Computed values

Y5AsS4 (space group Immm); isotropic Eliashberg theory in r²SCAN; Tc obtained from the isotropic Eliashberg equations with the r²SCAN functional: 2.0 K
TaPt2 (space group Cmcm); isotropic Eliashberg theory in r²SCAN; Tc obtained from the isotropic Eliashberg equations with the r²SCAN functional: 0.2 K